| Crystal | Space group | Method | Result |
|---|---|---|---|
| Nb9MoO25 | C2 | r²SCAN+U | states at the Fermi level per eV per atom of its element (Nb 4d) 0.56; states at the Fermi level per eV per atom of its element (Mo 4d) 0.070; states at the Fermi level per eV per atom of its element (O 2p) 0.010 |
| Mn-Pd-Bi compound MnPd12Bi3 | P4/mmm, no. 123 | DFT-r2SCAN | states at the Fermi level per eV per atom of its element (Mn 3d) 0.057; states at the Fermi level per eV per atom of its element (Pd 4d) 0.19; states at the Fermi level per eV per atom of its element (Bi 6s) 0.024; states at the Fermi level per eV per atom of its element (Bi 6p) 0.38 |
| Ti2Rh3Pt3 | Pmmm | DFT-r2SCAN | states at the Fermi level per eV per atom of its element (Ti 3d) 0.22; states at the Fermi level per eV per atom of its element (Rh 4d) 0.79; states at the Fermi level per eV per atom of its element (Pt 5d) 0.49 |
| barium palladium gold germanide (Ba3Pd2Au2Ge4) | Immm, no. 71 | DFT-r2SCAN | states at the Fermi level per eV per atom of its element (Ba 5d) 0.71; states at the Fermi level per eV per atom of its element (Pd 4d) 0.42; states at the Fermi level per eV per atom of its element (Au 5d) 0.10; states at the Fermi level per eV per atom of its element (Ge 4s) 0.044; states at the Fermi level per eV per atom of its element (Ge 4p) 0.87 |
| Ba-Ir-Zn-In compound BaIrZnIn2 | P4/mmm, no. 123 | DFT-r2SCAN | states at the Fermi level per eV per atom of its element (Ba 5d) 1.29; states at the Fermi level per eV per atom of its element (Ir 5d) 0.65; states at the Fermi level per eV per atom of its element (Zn 3d) 0.007; states at the Fermi level per eV per atom of its element (In 5s) 0.020; states at the Fermi level per eV per atom of its element (In 5p) 0.41 |
| neptunium arsenide (Np3As4) | I-43d, no. 220 | DFT-r2SCAN | states at the Fermi level per eV per atom of its element (Np 6d) 0.23; states at the Fermi level per eV per atom of its element (Np 5f) 0.84; states at the Fermi level per eV per atom of its element (As 4s) 0.012; states at the Fermi level per eV per atom of its element (As 4p) 0.39 |
| Mg-In-Sn compound Mg3In2Sn | Cmmm, no. 65 | DFT-r2SCAN | states at the Fermi level per eV per atom of its element (In 5s) 0.11; states at the Fermi level per eV per atom of its element (In 5p) 0.40; states at the Fermi level per eV per atom of its element (Sn 5s) 0.070; states at the Fermi level per eV per atom of its element (Sn 5p) 0.40 |
| TaNbC | Pnma | DFT-r2SCAN | states at the Fermi level per eV per atom of its element (Ta 5d) 0.27; states at the Fermi level per eV per atom of its element (Nb 4d) 0.25; states at the Fermi level per eV per atom of its element (C 2p) 0.028 |
| ScZn3 | Cmcm | DFT-r2SCAN | states at the Fermi level per eV per atom of its element (Sc 3d) 1.02; states at the Fermi level per eV per atom of its element (Zn 3d) 0.009 |
| lanthanum lutetium oxide (LaLuO2) | R-3m, no. 166 | DFT-r2SCAN | states at the Fermi level per eV per atom of its element (La 5d) 0.38; states at the Fermi level per eV per atom of its element (La 4f) 0.11; states at the Fermi level per eV per atom of its element (Lu 5d) 0.084; states at the Fermi level per eV per atom of its element (Lu 4f) 0.001; states at the Fermi level per eV per atom of its element (O 2p) 0.015 |
| Nb-W-Rh-Ir compound NbWRhIr | I-4m2, no. 119 | DFT-r2SCAN | states at the Fermi level per eV per atom of its element (Nb 4d) 0.77; states at the Fermi level per eV per atom of its element (W 5d) 0.85; states at the Fermi level per eV per atom of its element (Rh 4d) 0.33; states at the Fermi level per eV per atom of its element (Ir 5d) 0.40 |
| La-Rh-Ag compound La8RhAg2 | C2/m, no. 12 | DFT-r2SCAN | states at the Fermi level per eV per atom of its element (La 5d) 1.12; states at the Fermi level per eV per atom of its element (La 4f) 0.12; states at the Fermi level per eV per atom of its element (Rh 4d) 0.27; states at the Fermi level per eV per atom of its element (Ag 4d) 0.071 |
| Pd8Ge2Bi | C2/m, no. 12 | DFT-r2SCAN | states at the Fermi level per eV per atom of its element (Pd 4d) 0.27; states at the Fermi level per eV per atom of its element (Ge 4s) 0.081; states at the Fermi level per eV per atom of its element (Ge 4p) 0.38; states at the Fermi level per eV per atom of its element (Bi 6s) 0.076; states at the Fermi level per eV per atom of its element (Bi 6p) 0.47 |
| Mg-Pd-Ag compound MgPd4Ag4 | I4/mmm, no. 139 | DFT-r2SCAN | states at the Fermi level per eV per atom of its element (Pd 4d) 0.27; states at the Fermi level per eV per atom of its element (Ag 4d) 0.048 |
| lanthanum cobalt indium germanide (La3CoIn3Ge2) | P-62m, no. 189 | DFT-r2SCAN | states at the Fermi level per eV per atom of its element (Ge 4p) 0.086 |
| niobium silicide (Nb2Si) | P-62m, no. 189 | DFT-r2SCAN | states at the Fermi level per eV per atom of its element (Nb 4d) 1.29; states at the Fermi level per eV per atom of its element (Si 3p) 0.21 |
| rhodium niobium sulfide (RhNb3S6) | P-1, no. 2 | DFT-r2SCAN | states at the Fermi level per eV per atom of its element (Rh 4d) 0.38; states at the Fermi level per eV per atom of its element (Nb 4d) 0.46; states at the Fermi level per eV per atom of its element (S 3p) 0.095 |
| Sr-Mg-In compound Sr4MgIn2 | R-3m, no. 166 | DFT-r2SCAN | states at the Fermi level per eV per atom of its element (Sr 4d) 0.52; states at the Fermi level per eV per atom of its element (In 5s) 0.006; states at the Fermi level per eV per atom of its element (In 5p) 1.60 |
| Hf2CrB2 | P4/mbm | DFT-r2SCAN | states at the Fermi level per eV per atom of its element (Hf 5d) 0.35; states at the Fermi level per eV per atom of its element (Cr 3d) 0.98; states at the Fermi level per eV per atom of its element (B 2p) 0.10 |
| Ti-V-Al compound Ti2VAl3 | Cmmm, no. 65 | DFT-r2SCAN | states at the Fermi level per eV per atom of its element (Ti 3d) 0.66; states at the Fermi level per eV per atom of its element (V 3d) 0.79; states at the Fermi level per eV per atom of its element (Al 3p) 0.16 |
| Ag-Ga compound Ag2Ga13 | R-3m, no. 166 | DFT-r2SCAN | states at the Fermi level per eV per atom of its element (Ag 4d) 0.061; states at the Fermi level per eV per atom of its element (Ga 4s) 0.080; states at the Fermi level per eV per atom of its element (Ga 4p) 0.25 |
| La-Ru-Al compound La8RuAl2 | C2/m, no. 12 | DFT-r2SCAN | states at the Fermi level per eV per atom of its element (La 5d) 0.80; states at the Fermi level per eV per atom of its element (La 4f) 0.096; states at the Fermi level per eV per atom of its element (Ru 4d) 0.38; states at the Fermi level per eV per atom of its element (Al 3p) 0.19 |
| yttrium nickel phosphide (YNiP2) | P4/nmm, no. 129 | DFT-r2SCAN | states at the Fermi level per eV per atom of its element (Y 4d) 0.55; states at the Fermi level per eV per atom of its element (Ni 3d) 1.21; states at the Fermi level per eV per atom of its element (P 3p) 0.46 |
| Ba2ZnAl7 | P-4m2 | DFT-r2SCAN | states at the Fermi level per eV per atom of its element (Ba 5d) 0.25; states at the Fermi level per eV per atom of its element (Zn 3d) 0.009; states at the Fermi level per eV per atom of its element (Al 3p) 0.21 |